Simulation summary

Crystal	Symmetry	Theory	Result
K3Cu2HP4O14	P-1	r²SCAN shifted to the HSE06 gap	RI (long-wavelength limit) 1.58; ε_∞ 2.48; real refractive index (589 nm) 1.59; static electronic birefringence 0.098; refractive-index anisotropy at 589 nm 0.112; V-number 48
NiHCl4	P-1	r²SCAN+U+rVV10 shifted to the HSE06 gap	RI (long-wavelength limit) 1.92; ε_∞ 3.68; real refractive index (589 nm) 2.02; static electronic birefringence 0.476; refractive-index anisotropy at 589 nm 0.658; absorption threshold for vertical transitions at α = 1 μm⁻¹ 3.05 eV
Gd5O4(TeO3)2Br3	C2/m	r²SCAN shifted to the HSE06 gap	RI (long-wavelength limit) 2.04; ε_∞ 4.17; real refractive index (589 nm) 2.10; static electronic birefringence 0.086; refractive-index anisotropy at 589 nm 0.096; V-number 27
TlAgMg2F6	Fm-3m	r²SCAN shifted to the HSE06 gap	RI (long-wavelength limit) 1.69; ε_∞ 2.87; real refractive index (589 nm) 1.72; V-number 36; absorption threshold for vertical transitions at α = 1 μm⁻¹ 5.13 eV; calculated onset energy in excess of the band gap E_g 1.13 eV